Simulation summary

r²SCAN+U run on NaCo3O6·2H2O (space group C2/m, #12) finished: volume of the unit cell = 284.2 Å³, number of formula units Z = 2
r²SCAN+D4 run on HfTaSe (space group P4/nmm) finished: unit cell volume (Z = 2) = 121.1 Å³
DFT (r2SCAN) run on InGa2P2As (space group P3m1, #156) finished: unit-cell volume (6 atoms) = 137.5 Å³, volume per atom = 22.92 Å³
rVV10 run on P3S3O2 (space group I4/mmm, #139) finished: conventional cell volume = 487.9 Å³, number of atoms in the cell = 32